Calculated properties

According to r²SCAN+U, CuPtSbO6 (C2/c) has a field gradient Vzz (Cu) of -19.2 ×10²¹ V/m², a field gradient's asymmetry (Cu) of 0.12, a quadrupole coupling size (Cu) of 102 MHz, a highest NQR line (Cu) of 51.2 MHz, a field gradient Vzz (Sb) of 8.51 ×10²¹ V/m² and a field gradient's asymmetry (Sb) of 0.07.